Calculated properties

Formula; Symmetry; Theory; Remark; Result
Mn6Ta3Ti3Ge5Si; Amm2; r2SCAN; -; "energy above the convex hull of competing phases 17 meV per atom; density of states at the Fermi energy 0.37 per eV per atom"
intermetallic Sc3Zr2Bi3; P6_3/mcm; r2SCAN+rVV10; with spin-orbit coupling; energy above the convex hull of competing phases 34 meV per atom
Re2Mn3Si; P63/mmc; r2SCAN; with spin-orbit coupling; energy above the convex hull of competing phases 53 meV per atom
Au2PdSiSe4; Ibam; r2SCAN+rVV10; -; energy above the convex hull of competing phases 19 meV per atom
tantalum niobium carbide (TaNb2C2); R-3m; r2SCAN; with spin-orbit coupling; energy above the convex hull of competing phases 37 meV per atom
nickel chromium selenide (Ni2Cr2Se5); C2/m; r2SCAN+rVV10; -; "energy above the convex hull of competing phases 19 meV per atom; E_coh 4.03 eV per atom"